First-principles data

## Br3Fr2K in No. 164
DFT-PBEsol results
volume of the unit cell (Z = 1): 265.4 Å³

## I4K2Mg in No. 139
DFT-PBE results
conventional cell volume (14 atoms): 608.7 Å³

## CGaZr3 in No. 63
DFT-PBEsol results
unit cell volume: 346.6 Å³
number of atoms in the cell: 20

## SnGeSSe in Pmmn
PET-OMat-S (machine-learned potential) results
unit cell volume: 198.1 Å³
number of formula units Z: 2